DFT results

We ran r2SCAN on NiTiGe (Pnma) and found that its net moment is 0.00 μB/formula unit.

We ran HSE06 on AcYO2Te (Cmcm) and found that its net moment is 0.00 μB/formula unit.

When Ni7Te6O18Cl2 (R-3) is calculated with r2SCAN+U, the net moment is 0.00 μB/formula unit.

We ran r2SCAN on Mg2SrO3 (Pmmn) and found that its net moment is 0.00 μB/formula unit.